DFT results

At the SCAN+rVV10 level, InGaSSe in Pm shows a mean atomic volume of 25 A^3/atom.

According to rMS-RPBEl, CaYSeS in P4/mmm (superlattice with a 3 + 3 repeat) (remark: doubtful: it includes the strain energy of another functional's geometry) has a formation energy of -1.9 eV per atom.

At the r2SCAN level, AgAu4 in I4/m shows a K_0 of 143 GPa.

At the r²SCAN+rVV10 level, non-crystalline Hf0.54La0.46OxNy (N/(N+O) = 0.33) (remark: a learned potential made the glass) shows a harmonic phonon specific heat at 500 K of 0.313 J/(g K) and a harmonic phonon specific heat at 600 K of 0.321 J/(g K).